Calculated properties

Compound; Space group; Functional; Remark; Total magnetic moment [μB/formula unit]
Hf2Ti2VSi3; Pm, monoclinic; DFT-PBEsol; another spin order may be lower; 0.59